Computed values

In on Sn's site next to Zn on Sn's site in rutile SnO2 (space group P42/mnm) was studied in r2SCAN, where its lowest obtained energy ΔE$_{min}$ at 4.76 Å defect spacing and charge -3, measured from the closest-pair configuration equals -0.29 eV.